Calculated properties

Q: What does AM05 give for TaPdS2 (space group R-3m)?
A: The unit cell volume (hexagonal axes, 12 atoms) is 205.4 Å³.

Task: estimate the r2SCAN+rVV10 result for RbAuSe2 (space group P4/mbm).
Answer: unit cell volume 231.4 Å³, number of formula units Z 2 and volume per atom 28.92 Å³

Q: What does r2SCAN+rVV10 give for Se2S (space group C2)?
A: The volume of the conventional unit cell (Z = 2) is 156.8 Å³.

Task: estimate the WC result for Ni2Ge (space group P63/mmc).
Answer: unit-cell volume 68.79 Å³ and number of formula units Z 2

Q: What does PET-OMat-S (machine-learned potential) give for ordered ZnSe0.25Te0.75 (space group P3m1)?
A: The unit-cell volume (8 atoms) is 224.7 Å³ and the volume per atom is 28.09 Å³.

Q: What does MACE-MPA-0 (machine-learned potential) give for CoNiB (space group Ima2)?
A: The unit cell volume is 104.7 Å³ and the number of atoms in the cell is 12.

Q: What does r2SCAN give for NaAlS2 (space group R-3m)?
A: The unit cell volume (hexagonal axes, 12 atoms) is 257.3 Å³.

Q: What does r2SCAN give for Ag2C (space group Fm-3m)?
A: The cell volume V (Z = 4) is 175.8 Å³ and the volume per atom is 14.65 Å³.

Q: What does PET-OMat-S (machine-learned potential) give for RuIr4Co3 (space group P4/mmm)?
A: The unit-cell volume is 104.3 Å³ and the number of formula units Z is 1.

Task: estimate the r2SCAN result for Hg3Ga6S11 (space group P1).
Answer: conventional cell volume (20 atoms) 471.2 Å³

Q: What does r2SCAN give for Mg3MoN4 (space group P-1)?
A: The unit cell volume is 169.9 Å³ and the number of formula units Z is 2.

Q: What does r2SCAN give for rock salt AgF (space group Fm-3m)?
A: The conventional cell volume (8 atoms) is 119.2 Å³ and the volume per atom is 14.90 Å³.

Task: estimate the LDA result for Zr2MgIn (space group I4/mmm).
Answer: unit cell volume 164.0 Å³ and number of formula units Z 2

Task: estimate the rev-vdW-DF2 result for AlP (space group P-6m2).
Answer: cell volume V 82.99 Å³ and number of atoms in the cell 4

Task: estimate the r2SCAN+rVV10 result for CsHg (space group P-1).
Answer: volume of the conventional unit cell 365.3 Å³ and number of formula units Z 4

Q: What does PBEsol give for chalcopyrite CdSiAs2 (space group I-42d)?
A: The conventional cell volume is 378.4 Å³, the number of atoms in the cell is 16 and the volume per atom is 23.65 Å³.

Q: What does r2SCAN+rVV10 give for CsIn2AcI6 (space group R3)?
A: The cell volume (hexagonal axes, Z = 3) is 1506 Å³.

Q: What does r2SCAN give for BaCo4N2 (space group I41/amd)?
A: The volume of the conventional unit cell is 390.6 Å³, the number of atoms in the cell is 28 and the volume per atom is 13.95 Å³.

Q: What does optPBE-vdW give for Pb5SnS6 (space group P4/mmm)?
A: The unit cell volume (Z = 1) is 325.6 Å³.

Task: estimate the r2SCAN result for Ti2AlB2 (space group R-3m).
Answer: volume of the conventional unit cell (hexagonal axes) 181.1 Å³ and number of atoms in the cell 15

Task: estimate the BEEF-vdW result for scheelite-type CaMoO4.
Answer: cell volume 329.9 Å³ and number of formula units Z 4

Task: estimate the r2SCAN+U+rVV10 result for SrMnBr6 (space group R-3).
Answer: unit-cell volume (hexagonal axes, Z = 3) 717.4 Å³ and volume per atom 29.89 Å³

Task: estimate the PET-MAD-S 1.6 (machine-learned potential) result for Mo2NbN3 (space group P-3m1).
Answer: cell volume (Z = 1) 62.14 Å³

Task: estimate the PBEsol+SOC result for β-Ti3Au (space group Pm-3n).
Answer: unit cell volume (Z = 2) 127.7 Å³ and volume per atom 15.96 Å³